Calculations on Ga5N3P2 (space group R3m) with SevenNet-l3i5 (machine-learned potential) yield a unit cell volume (hexagonal axes, 30 atoms) of 452.0 Å³. Calculations on rock-salt calcium oxide (space group Fm-3m) with r2SCAN+D3(BJ) yield a unit cell volume of 109.8 Å³, a number of formula units Z of 4 and a volume per atom of 13.72 Å³. Calculations on Mg2SbAs3 (space group Cmc21) with PET-OMat-S+D3(BJ) (machine-learned potential) yield a volume of the conventional unit cell of 653.7 Å³ and a number of atoms in the cell of 24. With PET-MAD-S 1.6 (machine-learned potential), we obtain for Cs4Au6S5 (space group P31m) a cell volume of 497.3 Å³ and a number of formula units Z of 1.